1. BaSe·2H2O (space group P4mm): r²SCAN+rVV10 total magnetic moment per formula unit 0.00 μB
2. VPBr (space group No. 186): PBE+D3(BJ) total magnetic moment per formula unit 0.44 μB
3. PbMgF6 (space group No. 148): r2SCAN total magnetic moment 0.00 μB per formula unit
4. Sr4RuCrO8 (space group No. 65): r2SCAN net magnetic moment 0.00 μB/formula unit
5. RbCe2S4 (space group No. 62): r²SCAN+rVV10 magnetic moment per formula unit 0.1 μB
6. Mg(OH)2·H2O (space group C2): r²SCAN+D3 total magnetic moment 0.00 μB/formula unit
7. CdCl2-type cobaltous chloride (space group No. 166): rVV10 (remark: other calculations of this phase find no net moment) total magnetic moment 3.0 μB per formula unit
8. Fe2IrCo (space group No. 65): LDA (remark: another spin order may be lower) magnetic moment per formula unit 7.09 μB